Calculated properties

CaNiF6 [R-3, #148] (temperature: 300) was studied in self-consistent phonons (a learned potential corrected by PBEsol, on DFT's structure as the potential relaxed it when warm), where its T_min for dynamical stability (SCPH, PBEsol-corrected MLIP) equals 0.0 K.